Simulation summary

## SnLu2O4 in P212121
r2SCAN+rVV10 results
E_form: -3.11 eV atom⁻¹

## Zn3Hf3N in Fd-3m
r2SCAN results
remark: without LO-TO splitting
top zone-centre optical mode: 566 cm⁻¹